hafnium zirconium titanium oxide (HfZr2TiO8) in I-42m, #121, biaxially strained by +1% in the (001) plane by G0W0+BSE => binding energy of the first direct exciton 0.605 eV, lowest optically allowed excitonic transition energy 4.983 eV, BSE refractive index at 589 nm 2.276
Na2CoV2O4F6·2H2O in P21/c by r²SCAN+U => ΔE_hull 0.0 meV atom⁻¹, crystallographic density D_x 3.17 g/cm³
Zr4GeN2 in Cmcm, #63 by r²SCAN => V_zz at the Ge nucleus -4.80 ×10²¹ V/m², η_Q(Ge) 0.47, magnitude of the Ge quadrupole coupling constant 22.8 MHz, position of the highest-frequency peak in the germanium NQR spectrum 3.73 MHz, V_zz at the N nucleus -1.39 ×10²¹ V/m², η_Q(N) 0.87
cadmium rhodium selenide (CdRh2Se4) in C2/m, #12 by SevenNet-l3i5 (machine-learned potential) => frequency of the lowest Γ-point optical mode (negative values denote imaginary frequencies) 41.73 cm-1